DFT results

We ran DFT (r2SCAN) on Ca2AgGe3 (Fddd) and found that its ΔE_hull is 2 meV/atom, its cohesive energy Ec is 3.66 eV atom⁻¹, its DOS(EF) is 0.19 per eV per atom, its bare linear specific-heat coefficient γb is 2.70 mJ/(mol K²) and its density ρ is 4.95 g/cc. We ran r2SCAN+U on RhNiBi₂O₈ (#10) and found that its ΔE_hull is 73 meV/atom, its DOS(EF) is 0.16 per eV per atom, its bare linear specific-heat coefficient γb is 4.4 mJ/(mol K²), its density ρ is 8.12 g/cc and its formation energy with SOC is -0.927 eV atom⁻¹. We ran DFT (r2SCAN) on ordered In₀.₂Al₀.₈N (#82) and found that its lowest zone-center optical phonon frequency (negative if imaginary) is 204.8 1/cm, its linear CTE α_avg (300 K) is 3.181 10⁻⁶/K, its Grüneisen constant γ at 300 K is 0.801, its Cp at 300 K is 31.74 J/(mol K) and its S_298.15 is 23.98 J/(mol K). When WVCr₂N₄ (#156) is calculated with PBEsol+DMFT, the electronic specific heat coefficient is 12.712 mJ/(mol K²).